Compound, Symmetry, Theory, Result
TiPtCuAl, "F-43m, #216", DFT (r2SCAN), unit cell volume (16 atoms) 228.4 Å³
pyrochlore Sn2Ta2O7, -, PBE0, unit cell volume (88 atoms) 1199 Å³
HgZnTe2, "P3m1, #156", PBE+D3, unit cell volume 378.7 Å³; number of formula units Z 3
TlCuThTe3, "Cmcm, #63", r2SCAN+rVV10, unit cell volume 762.7 Å³; number of atoms in the cell 24
CaTlSCl, "R3m, #160", optB88-vdW, unit cell volume (hexagonal axes) 339.7 Å³; number of formula units Z 3; volume per atom 28.31 Å³
HfTaSe4, "P2/m, #10", optB86b-vdW, unit cell volume 138.8 Å³; number of formula units Z 1; volume per atom 23.14 Å³
SrNiAuZn2, "Cmcm, #63", AM05, unit cell volume (Z = 4) 380.1 Å³
Lu2ZnSe4, "Fd-3m, #227", DFT (r2SCAN), unit cell volume (Z = 8) 1436 Å³
NiAs-type MoN, "P6_3/mmc, #194", DFT (LDA), unit cell volume (Z = 2) 38.62 Å³; volume per atom 9.656 Å³
Sr4SbBr5, "Immm, #71", r2SCAN+rVV10, unit cell volume (20 atoms) 714.0 Å³
Zn6SSe4Te, "P3m1, #156", PET-OMat-S (machine-learned potential), unit cell volume (12 atoms) 287.9 Å³; volume per atom 23.99 Å³
Pb3ZnS2Se2, "Cm, #8", DFT (r2SCAN), unit cell volume (Z = 2) 507.8 Å³